Calculated properties

Within r²SCAN+rVV10, LiClO4 (Cc) is found to have a unit-cell volume (Z = 4) of 289.9 Å³. Within r²SCAN, NbTa4Mo (P-1) is found to have a cell volume V (Z = 1) of 105.7 Å³. Within r²SCAN, Li2BaSnSe4 (I-42m) is found to have a volume of the conventional unit cell (16 atoms) of 436.8 Å³ and a volume per atom of 27.30 Å³. Within r²SCAN, Ti2W3C2N3 (P-6m2) is found to have a unit-cell volume (Z = 1) of 102.0 Å³.